When Nb3Pb4BiTe2 [P4/mmm] is calculated with r2SCAN+rVV10, the cell volume is 268.1 Å³, the number of formula units Z is 1 and the volume per atom is 26.81 Å³.

We ran r²SCAN on LaAg6Zn6 [#71] and found that its cell volume is 446.2 Å³, its number of formula units Z is 2 and its volume per atom is 17.16 Å³.

When TiCrP [#189] is calculated with GGA-PBE, the conventional cell volume (9 atoms) is 115.1 Å³.

When MgNbFeNi [F-43m] is calculated with r²SCAN, the unit cell volume is 218.0 Å³ and the number of formula units Z is 4.

We ran r2SCAN+rVV10 on ordered AlTe0.25Se0.5S0.25 [#156] and found that its volume of the conventional unit cell is 205.0 Å³ and its number of atoms in the cell is 8.

When Ir2Be [#164] is calculated with r2SCAN+rVV10, the cell volume (Z = 1) is 37.26 Å³ and the volume per atom is 12.42 Å³.

When Te2SeO7 [#31] is calculated with r²SCAN, the unit cell volume is 313.4 Å³ and the number of formula units Z is 2.

We ran GGA-PBEsol on BaSr3CaTe5 [Cm] and found that its volume of the conventional unit cell is 723.3 Å³ and its number of formula units Z is 2.

When Mo3HfCN3 [#99] is calculated with GGA-PBEsol, the cell volume V is 82.98 Å³, the number of formula units Z is 1 and the volume per atom is 10.37 Å³.

When SrCuScN [P4/nmm] is calculated with SevenNet-0 (machine-learned potential), the cell volume (Z = 2) is 159.1 Å³.

We ran r2SCAN+rVV10 on TiV2S7 [#11] and found that its conventional cell volume (Z = 8) is 1469 Å³.

When CdAlAsSe [Pmn21] is calculated with r²SCAN, the unit cell volume is 202.9 Å³, the number of formula units Z is 2 and the volume per atom is 25.36 Å³.

When USnS [P4/nmm] is calculated with GGA-PBEsol, the unit cell volume (Z = 2) is 128.0 Å³.

When rock-salt TiC [Fm-3m] is calculated with PET-OMat-S (machine-learned potential), the unit cell volume (Z = 4) is 81.60 Å³.

When Ca2ZrO3 [#148] is calculated with r²SCAN, the cell volume (hexagonal axes) is 1475 Å³ and the number of formula units Z is 18.

We ran r²SCAN on AlInN2 [#31] and found that its volume of the unit cell is 102.0 Å³ and its number of formula units Z is 2.